Calculated properties

TaOF2 (space group No. 123)
functional: r²SCAN+rVV10
total spin moment: 0.00 μB per formula unit

Hg4Te3Se (space group No. 31)
functional: r²SCAN+rVV10
total spin moment: 0.00 μB per formula unit

LiFeSbO4 (space group No. 62)
functional: DFT (LDA)
remark: not the ground state
total spin moment: 4.15 μB per formula unit

LiCaSb (space group Pnma)
functional: DFT-r2SCAN
total spin moment: 0.00 μB per formula unit